[DFT (PBEsol)] monoclinic Cu4CdSnS6 (copper cadmium tin sulfide) (space group No. 10): mean distance d_avg of the 6 nearest atoms from the Cu site = 2.506 angstrom